First-principles data

We ran r²SCAN+U+rVV10 on VF₄ [C2/m] and found that its V atomic magnetic moment μ(V) is 0.77 μB.

When the magnesium-yttrium pair (Mg_Hf–Y_Hf) in HfZrO₄ [Pc] (ordered alloy) is calculated with HSE06 (remark: Mg_Hf–Y_Hf(-3) can rearrange into a lower defect; Mg_Hf–Y_Hf can rearrange into a lower defect; shallow levels aren't counted), the lowest stable net charge is -3 e.

We ran HSE03 on Ni₂B [I4/mcm] (+1% (001) biaxial strain) and found that its lowest optical phonon frequency at Γ (imaginary shown as negative) is 133.5 1/cm.

We ran r2SCAN on CoPd₃Be₄ [Im3̄m] (spin polarisation off) and found that its crystal density is 8.22 g/cm^3, its cohesive energy (E_coh) is 4.50 eV per atom and its electronic density of states at the Fermi level N(E_F) is 0.137 per eV per atom.

When magnesium selenide (100) grown on rubidium trisulfide (010), coincidence cell 2 is calculated with r²SCAN+rVV10 with HSE06 band edges, the hole barrier from the film into the substrate is 0.220 eV and the electron barrier from the substrate into the film is 0.362 eV.

When In11Ga12Ge2P23 [P3m1] is calculated with HSE06, the calculated E_g (with SOC) is 1.16 eV, the crystal density is 4.47 g/cm^3 and the energy above the convex hull of competing phases is 56 meV per atom.

We ran r2SCAN on Ba₂Ru₃B₅ [C2] (remark: metallic, and in good metals electrons carry most of the heat) and found that its ratio of bulk to shear moduli (K/G) is 2.25, its longitudinal elastic wave velocity (v_l) is 5.77 km s⁻¹, its transverse speed of sound is 3.05 km s⁻¹, its average elastic wave velocity v_m is 3.40 km s⁻¹, its Debye temperature T_D is 409 K and its minimum lattice thermal conductivity is 1.1 W/m·K.

When the 193Ir Mössbauer spectrum of LaNi2Ir [R-3m] is calculated with r2SCAN, the Ir Mössbauer shift δ (w.r.t. Ir metal) is 1.49 mm/s.

When Hf₂ZrNi₂Rh₂As₄ [Pm] is calculated with r2SCAN, the plasma frequency is 2.06 eV, the √⟨v_F²⟩ is 2.02 ×10⁵ m/s, the resistivity–mean free path product (ρλ) is 25.9 ×10⁻¹⁶ Ω m², the ω_p,min is 1.33 eV, the maximum plasma frequency is 2.59 eV and the product of resistivity and electron mean free path along the most favourable axis is 17.4 ×10⁻¹⁶ Ω m².

We ran r2SCAN on Sc₂IrPdIn₄ [Amm2] and found that its ΔH_f is -0.60 eV per atom.

When the (010) surface of La₁₆CuNi₇O₃₂ [P1̄] (on: anion) is calculated with r²SCAN+U, the E_ads(H) on an anion is -1.31 eV.

When HoAlO3 [Pnma] is calculated with HSE06 (remark: 4f moments left out), the net magnetic moment μ is 0.00 μB per atom.